formula  symmetry  functional  remark  result
Tl2MgNiAl10F36  P-1  Boltzmann equation in r²SCAN  without scattering by spins  max-to-min anisotropy ratio of the phonon thermal conductivity at 300 K from r²SCAN BTE calculations 1.34; lowest principal lattice thermal conductivity at 300 K from the phonon Boltzmann equation with r2SCAN force constants 2.25 W/m·K; average κ_L (r2SCAN, 300 K) 2.68 W/m·K
Ba3GaAs3  #64  r²SCAN+rVV10  -  EFG tensor eigenvalue V_zz for Ga 1.70 ×10²¹ V/m²; EFG asymmetry (Ga) 0.84; Ga quadrupolar coupling magnitude 7.04 MHz; Ga NQR frequency ν_NQR (highest line) 3.91 MHz
K2Mg3Cl8  #12  r²SCAN+rVV10  -  average electron effective mass 0.44 mₑ
Y2PbAt2  R-3m  r²SCAN+rVV10  -  ab-plane effective electron mass 0.27 mₑ